- Zr₃Nb₂MoN₆ (space group P3m1): r²SCAN unit cell volume (12 atoms) 134.4 Å³
- In2GaP2As (space group P3m1): GGA-PBE unit-cell volume (6 atoms) 153.6 Å³
- CuAuSn8 (space group C222): r²SCAN cell volume V 494.8 Å³, number of atoms in the cell 20
- K₂SbOF₅ (space group P4nc): r2SCAN+rVV10 cell volume 297.9 Å³, number of atoms in the cell 18, volume per atom 16.55 Å³
- Y₂Au₄In₃ (space group P3̄m1): r²SCAN unit cell volume (9 atoms) 195.0 Å³
- Ba₂O (space group P3̄m1): r2SCAN+rVV10 volume of the conventional unit cell (Z = 1) 96.09 Å³
- beta-PbO (space group Pbcm): MACE-MPA-0+D3(BJ) (machine-learned potential) unit cell volume (8 atoms) 155.1 Å³
- TiMoN2 (space group P-3m1): r²SCAN cell volume (4 atoms) 39.33 Å³
- Sc5Co4Pd (space group P4/mmm): MACE-MPA-0 (machine-learned potential) cell volume V (10 atoms) 158.0 Å³
- BeSc₂P₂Te (space group P6̄m2): GGA-PBE unit cell volume 145.6 Å³, number of atoms in the cell 6
- La₂WO₆ (space group Ccce): PET-OMAD-S (machine-learned potential) volume of the conventional unit cell (Z = 4) 559.9 Å³, volume per atom 15.55 Å³
- YScIn₂N₄ (space group P2/m): GGA-PBEsol volume of the conventional unit cell (8 atoms) 100.6 Å³, volume per atom 12.58 Å³
- Rh₄CuAg₄ (space group Imm2): GGA-PBEsol cell volume (Z = 2) 263.2 Å³, volume per atom 14.62 Å³
- TiMo₂SnSe₈ (space group C2/m): SevenNet-0 (machine-learned potential) cell volume V 558.5 Å³, number of formula units Z 2
- Pt3Au (space group P4/mmm): GGA-PBEsol cell volume 62.02 Å³, number of atoms in the cell 4, volume per atom 15.50 Å³
- Ba3Bi5 (space group Fdd2): GGA-PBEsol volume of the conventional unit cell (Z = 8) 2404 Å³
- HfTaN₂ (space group P4/mmm): r2SCAN+rVV10 conventional cell volume (Z = 1) 44.00 Å³, volume per atom 11.00 Å³
- MnCd (space group Pm3̄m): SevenNet-l3i5 (machine-learned potential) unit cell volume 35.49 Å³, number of atoms in the cell 2
- MgLa₆In (space group P4/mmm): r²SCAN unit-cell volume (8 atoms) 266.2 Å³
- Mg₂Ni₃In₂ (space group R3m): r²SCAN unit cell volume (hexagonal axes) 337.1 Å³, number of formula units Z 3, volume per atom 16.05 Å³
- Ti₃Nb₃GeSi₂ (space group P6̄2m): r2SCAN+D3(BJ) volume of the conventional unit cell (9 atoms) 142.1 Å³
- FeCoNi₂ (space group F4̄3m): SevenNet-l3i5 (machine-learned potential) unit cell volume (16 atoms) 175.5 Å³
- MgZn₂CdSTe₃ (space group Pm): GGA-PBEsol conventional cell volume 225.6 Å³, number of formula units Z 1
- In₃PAs₂ (space group C222₁): GGA-PBEsol volume of the unit cell (Z = 4) 650.6 Å³
- CdCoOS (space group P4/nmm): r²SCAN unit cell volume (Z = 2) 127.8 Å³, volume per atom 15.98 Å³
- InNiBi (space group F4̄3m): r²SCAN unit cell volume 260.2 Å³, number of formula units Z 4
- Ca₁₀LiIn (space group P1̄): HSE volume of the conventional unit cell (Z = 1) 472.8 Å³
- TiTa₅C₃ (space group C2/m): r²SCAN unit cell volume 498.2 Å³, number of atoms in the cell 36
- Sr₄Mn₂O₇ (space group P2₁/c): r2SCAN+U volume of the conventional unit cell 368.2 Å³, number of formula units Z 2, volume per atom 14.16 Å³
- LiEu₂Ge₂ (space group P4/mbm): PBE+U cell volume V 273.0 Å³, number of formula units Z 2, volume per atom 27.30 Å³
- In5BN6 (space group P31m): r²SCAN cell volume V (12 atoms) 161.9 Å³
- Zn₄S₂SeTe (space group C2): PET-OMAD-S (machine-learned potential) unit-cell volume 351.3 Å³, number of formula units Z 2